[r2SCAN+U] Li4Ni3Fe(PO4)4 (Pm): magnetisation = 0.084 T